Calculated properties

crystal & functional & remark & result \\
\hline
amorphous SiO2-Al2O3-ZnO-La2O3 (molar ratio 57.7:15.3:19.6:7.4) & r²SCAN+rVV10 & a learned potential made the glass & harmonic lattice specific heat CV at 100 K 0.233 J g⁻¹ K⁻¹; harmonic lattice specific heat CV at 150 K 0.351 J g⁻¹ K⁻¹; harmonic lattice specific heat CV at 200 K 0.448 J g⁻¹ K⁻¹; harmonic lattice specific heat CV at 250 K 0.527 J g⁻¹ K⁻¹; harmonic lattice specific heat CV at 300 K 0.591 J g⁻¹ K⁻¹; harmonic lattice specific heat CV at 400 K 0.684 J g⁻¹ K⁻¹ \\
amorphous Ta65Ni35 & r²SCAN & a learned potential made the glass & harmonic lattice specific heat CV at 100 K 0.126 J g⁻¹ K⁻¹; harmonic lattice specific heat CV at 150 K 0.151 J g⁻¹ K⁻¹; harmonic lattice specific heat CV at 200 K 0.163 J g⁻¹ K⁻¹; harmonic lattice specific heat CV at 250 K 0.169 J g⁻¹ K⁻¹; harmonic lattice specific heat CV at 300 K 0.172 J g⁻¹ K⁻¹; harmonic lattice specific heat CV at 400 K 0.176 J g⁻¹ K⁻¹ \\
amorphous Si0.46N0.46H0.08 (2.984 g/cm3) & r²SCAN+rVV10 & a learned potential made the glass & harmonic lattice specific heat CV at 100 K 0.172 J g⁻¹ K⁻¹; harmonic lattice specific heat CV at 150 K 0.328 J g⁻¹ K⁻¹; harmonic lattice specific heat CV at 200 K 0.474 J g⁻¹ K⁻¹; harmonic lattice specific heat CV at 250 K 0.602 J g⁻¹ K⁻¹; harmonic lattice specific heat CV at 300 K 0.710 J g⁻¹ K⁻¹; harmonic lattice specific heat CV at 400 K 0.872 J g⁻¹ K⁻¹ \\
amorphous Si0.91Sr0.09O0.47N0.96 & r²SCAN+rVV10 & a learned potential made the glass & harmonic lattice specific heat CV at 100 K 0.190 J g⁻¹ K⁻¹; harmonic lattice specific heat CV at 150 K 0.326 J g⁻¹ K⁻¹; harmonic lattice specific heat CV at 200 K 0.450 J g⁻¹ K⁻¹; harmonic lattice specific heat CV at 250 K 0.557 J g⁻¹ K⁻¹; harmonic lattice specific heat CV at 300 K 0.647 J g⁻¹ K⁻¹; harmonic lattice specific heat CV at 400 K 0.783 J g⁻¹ K⁻¹ \\
amorphous Si20Te50S30 & r²SCAN+rVV10 & a learned potential made the glass & harmonic lattice specific heat CV at 100 K 0.196 J g⁻¹ K⁻¹; harmonic lattice specific heat CV at 150 K 0.233 J g⁻¹ K⁻¹; harmonic lattice specific heat CV at 200 K 0.257 J g⁻¹ K⁻¹; harmonic lattice specific heat CV at 250 K 0.273 J g⁻¹ K⁻¹; harmonic lattice specific heat CV at 300 K 0.283 J g⁻¹ K⁻¹; harmonic lattice specific heat CV at 400 K 0.296 J g⁻¹ K⁻¹ \\
amorphous Al2O3-TiO2-HfO2 (molar ratio 62.6:22.8:14.6) & r²SCAN+rVV10 & a learned potential made the glass & harmonic lattice specific heat CV at 500 K 0.794 J g⁻¹ K⁻¹; harmonic lattice specific heat CV at 600 K 0.834 J g⁻¹ K⁻¹ \\
amorphous Zn62Ga17Si12In9 oxide & r²SCAN+rVV10 & a learned potential made the glass & harmonic lattice specific heat CV at 100 K 0.226 J g⁻¹ K⁻¹; harmonic lattice specific heat CV at 150 K 0.323 J g⁻¹ K⁻¹; harmonic lattice specific heat CV at 200 K 0.397 J g⁻¹ K⁻¹; harmonic lattice specific heat CV at 250 K 0.453 J g⁻¹ K⁻¹; harmonic lattice specific heat CV at 300 K 0.494 J g⁻¹ K⁻¹; harmonic lattice specific heat CV at 400 K 0.548 J g⁻¹ K⁻¹ \\
amorphous Al2O3-Y2O3 (molar ratio 66:34) & r²SCAN+rVV10 & a learned potential made the glass & harmonic lattice specific heat CV at 100 K 0.212 J g⁻¹ K⁻¹; harmonic lattice specific heat CV at 150 K 0.342 J g⁻¹ K⁻¹; harmonic lattice specific heat CV at 200 K 0.450 J g⁻¹ K⁻¹; harmonic lattice specific heat CV at 250 K 0.536 J g⁻¹ K⁻¹; harmonic lattice specific heat CV at 300 K 0.602 J g⁻¹ K⁻¹; harmonic lattice specific heat CV at 400 K 0.690 J g⁻¹ K⁻¹ \\
amorphous La2O3-Al2O3 (molar ratio 58:42) & r²SCAN+rVV10 & a learned potential made the glass & harmonic lattice specific heat CV at 100 K 0.186 J g⁻¹ K⁻¹; harmonic lattice specific heat CV at 150 K 0.269 J g⁻¹ K⁻¹; harmonic lattice specific heat CV at 200 K 0.331 J g⁻¹ K⁻¹; harmonic lattice specific heat CV at 250 K 0.377 J g⁻¹ K⁻¹; harmonic lattice specific heat CV at 300 K 0.411 J g⁻¹ K⁻¹; harmonic lattice specific heat CV at 400 K 0.456 J g⁻¹ K⁻¹ \\
amorphous Se72Ge19S9 & r²SCAN+rVV10 & a learned potential made the glass & harmonic lattice specific heat CV at 500 K 0.331 J g⁻¹ K⁻¹; harmonic lattice specific heat CV at 600 K 0.334 J g⁻¹ K⁻¹ \\
amorphous SiO2-SrO-CaO (molar ratio 80:12:8) & r²SCAN+rVV10 & a learned potential made the glass & harmonic lattice specific heat CV at 100 K 0.261 J g⁻¹ K⁻¹; harmonic lattice specific heat CV at 150 K 0.396 J g⁻¹ K⁻¹; harmonic lattice specific heat CV at 200 K 0.506 J g⁻¹ K⁻¹; harmonic lattice specific heat CV at 250 K 0.596 J g⁻¹ K⁻¹; harmonic lattice specific heat CV at 300 K 0.672 J g⁻¹ K⁻¹; harmonic lattice specific heat CV at 400 K 0.785 J g⁻¹ K⁻¹ \\
amorphous W53Zr28Al14Cu5 & r²SCAN & a learned potential made the glass & harmonic lattice specific heat CV at 500 K 0.188 J g⁻¹ K⁻¹; harmonic lattice specific heat CV at 600 K 0.189 J g⁻¹ K⁻¹ \\
amorphous Se83Ag17 & r²SCAN+rVV10 & a learned potential made the glass & harmonic lattice specific heat CV at 500 K 0.293 J g⁻¹ K⁻¹; harmonic lattice specific heat CV at 600 K 0.295 J g⁻¹ K⁻¹ \\
amorphous Si0.6La0.24B0.16O0.81N0.66 & r²SCAN+rVV10 & a learned potential made the glass & harmonic lattice specific heat CV at 500 K 0.662 J g⁻¹ K⁻¹; harmonic lattice specific heat CV at 600 K 0.703 J g⁻¹ K⁻¹ \\
amorphous Fe65B26Cr9 & r²SCAN & a learned potential made the glass & harmonic lattice specific heat CV at 100 K 0.232 J g⁻¹ K⁻¹; harmonic lattice specific heat CV at 150 K 0.338 J g⁻¹ K⁻¹; harmonic lattice specific heat CV at 200 K 0.405 J g⁻¹ K⁻¹; harmonic lattice specific heat CV at 250 K 0.449 J g⁻¹ K⁻¹; harmonic lattice specific heat CV at 300 K 0.478 J g⁻¹ K⁻¹; harmonic lattice specific heat CV at 400 K 0.513 J g⁻¹ K⁻¹ \\
amorphous Te56Sb21Ag15Se8 & r²SCAN+rVV10 & a learned potential made the glass & harmonic lattice specific heat CV at 500 K 0.207 J g⁻¹ K⁻¹; harmonic lattice specific heat CV at 600 K 0.208 J g⁻¹ K⁻¹ \\